Q: What does r2SCAN+rVV10 give for a SiO2 (100) [P4_12_12]/pyrite-type PtAs2 (110) junction?
A: The shortest nearest-neighbour distance across the interface is 1.78 Å.

Task: estimate the r2SCAN+rVV10 result for an orthorhombic ZrSi (010)/cubic La2Hf2O7 (110) junction.
Answer: shortest nearest-neighbour distance across the interface 2.04 Å and interface dipole 1.49 eV

Task: estimate the r2SCAN+rVV10 result for a tetragonal TiAl (110)/rock-salt MgO (100) junction.
Answer: shortest nearest-neighbour distance across the interface 2.14 Å and interface dipole 1.82 eV

Task: estimate the r2SCAN+rVV10 result for Fd-3m YPt2(111) on Pbcm PbO(100).
Answer: shortest nearest-neighbour distance across the interface 2.22 Å and interface dipole 0.782 eV

Task: estimate the r2SCAN+rVV10 result for a rhombohedral PdCoO2 (0001)/monoclinic B4C (010) junction.
Answer: shortest nearest-neighbour distance across the interface 1.40 Å and interface dipole 3.23 eV

Q: What does r2SCAN+rVV10 give for a tetragonal NbP (001)/rock-salt NdS (100) junction?
A: The shortest nearest-neighbour distance across the interface is 2.49 Å and the ΔΦ (NbP relative to NdS) is 2.23 eV.

Q: What does r2SCAN+rVV10 give for a fluorite-type NiSi2 (110)/hexagonal MoTe2 (0001) junction?
A: The shortest nearest-neighbour distance across the interface is 3.19 Å and the interface dipole is 0.189 eV.

Task: estimate the r2SCAN+rVV10 result for a cubic LaPd3 (110)/tetragonal BaTe2 (101) junction.
Answer: shortest nearest-neighbour distance across the interface 2.62 Å and interface dipole -0.110 eV

Task: estimate the r2SCAN+rVV10 result for a tetragonal WB (001)/half-Heusler LiAlGe (110) junction.
Answer: shortest nearest-neighbour distance across the interface 2.13 Å and interface dipole 0.94 eV

Task: estimate the r2SCAN+rVV10 result for P3221 SiO2(10-11) on Fm-3m CsF(110), fit 2.
Answer: shortest nearest-neighbour distance across the interface 1.59 Å

Task: estimate the r2SCAN+rVV10 result for a hexagonal TaB2 (0001)/cubic ZrOS (110) junction.
Answer: shortest nearest-neighbour distance across the interface 2.16 Å and interface dipole 0.71 eV

Task: estimate the r2SCAN+rVV10 result for I4/mcm Fe2B(001) on P-3m1 MgI2(0001).
Answer: shortest nearest-neighbour distance across the interface 3.80 Å and interface dipole 0.27 eV

Q: What does r2SCAN+rVV10 give for a trigonal IrGe4 (0001)/antifluorite K2S (111) junction?
A: The shortest nearest-neighbour distance across the interface is 2.31 Å and the interface dipole is 2.37 eV.

Q: What does r2SCAN+rVV10 give for a cubic In2O3 (100)/trigonal SrSb2O6 (10-12) junction?
A: The shortest nearest-neighbour distance across the interface is 1.95 Å.

Q: What does r2SCAN+rVV10 give for a fcc Pd (110)/orthorhombic HfGeTe4 (010) junction?
A: The shortest nearest-neighbour distance across the interface is 2.56 Å and the interface dipole is 0.48 eV.

Q: What does r2SCAN+rVV10 give for a rhombohedral SrSn2As2 (0001)/hexagonal SrIn2P2 (0001) junction?
A: The shortest nearest-neighbour distance across the interface is 3.30 Å and the interface dipole is -1.02 eV.

Q: What does r2SCAN+rVV10 give for a hexagonal NbSe2 (0001)/half-Heusler YNiSb (110) junction?
A: The shortest nearest-neighbour distance across the interface is 2.56 Å and the interface dipole is 2.10 eV.

Q: What does r2SCAN+rVV10 give for a tetragonal Zr2Si (101)/monoclinic SrAl4O7 (110) junction?
A: The shortest nearest-neighbour distance across the interface is 2.05 Å and the interface dipole is 0.948 eV.

Q: What does r2SCAN+rVV10 give for Cmce Ga(001) on P-6m2 GaSe(0001)?
A: The shortest nearest-neighbour distance across the interface is 3.13 Å and the interface dipole is 0.09 eV.

Task: estimate the r2SCAN+rVV10 result for a CsCl-type SmRh (110)/orthorhombic Sr2SnS4 (010) junction.
Answer: shortest nearest-neighbour distance across the interface 2.29 Å and interface dipole 1.21 eV

Task: estimate the r2SCAN+rVV10 result for a cubic SiC2N4 (111)/tetragonal BaTe3 (101) junction.
Answer: shortest nearest-neighbour distance across the interface 2.50 Å

Q: What does r2SCAN+rVV10 give for a fcc Cu (110)/hexagonal Mg3BN3 (10-12) junction?
A: The shortest nearest-neighbour distance across the interface is 1.85 Å and the interface dipole is 0.214 eV.

Q: What does r2SCAN+rVV10 give for Fm-3m Pd(100) on Fm-3m LiF(100)?
A: The shortest nearest-neighbour distance across the interface is 2.57 Å and the interface dipole is 1.40 eV.

Q: What does r2SCAN+rVV10 give for P63/mmc TaS2(0001) on I41/amd HfSiO4(100)?
A: The shortest nearest-neighbour distance across the interface is 2.85 Å and the interface dipole is -0.182 eV.